DFT results

Within r2SCAN, Fe<sub>2</sub>Ni<sub>7</sub> (P-31m) is found to have a mean Bader basin volume (Fe) of 10.3 Å³ and a mean Bader basin volume (Ni) of 11.0 Å³.